When the (111) face of double perovskite Ba2DyNbO6 (outermost layer half a layer of Dy, subsurface BaO3) is calculated with DFT-r2SCAN (remark: 4f levels left out), the energy of the lowest unoccupied surface state below the CBM is 1.48 eV and the mean tensile surface stress (τ_11 + τ_22)/2 is 0.4 N/m.
We ran DFT-r2SCAN on a random alloy of Fe0.25Cd0.75Pt (P4/mmm) and found that its mixing enthalpy is 48.6 meV/atom, its interaction parameter of mixing Ω_mix is 0.518 eV per shared site, its net spin moment m_s is 0.48 μB per atom, its ρ_calc is 14.91 g/cm^3 and its relative volume deviation from Vegard's law is 0.8 %.